Simulation summary

compound & symmetry & method & phonon energy below which half of the resistivity at 77 K lies [meV] \\
\hline
TbCu4Al8 & #139 & r2SCAN & 14 \\
YNiSi3 & #65 & r2SCAN & 15 \\
Zr6RuTe2 & #189 & PBEsol+SOC & 12 \\
TiTaC2 & P4/mmm & r2SCAN & 17 \\
antifluorite Rh2As & - & r2SCAN & 15 \\
HoTe3 & Cmcm & r2SCAN & 9.5 \\
BaPtSi3 & I4mm & PBEsol+SOC & 14 \\
CaAu2 & #74 & r2SCAN & 5.3 \\
BaIrP & #198 & PBEsol+SOC & 10 \\